Simulation summary

ordered YSb<sub>0.25</sub>As<sub>0.75</sub> [Pm-3m] by HSE06 hybrid DFT (remark: doubtful: it includes the strain energy of another functional's geometry) → excess enthalpy over a mechanical mixture of Fm-3m YSb and Fm-3m YAs 47.67 meV per atom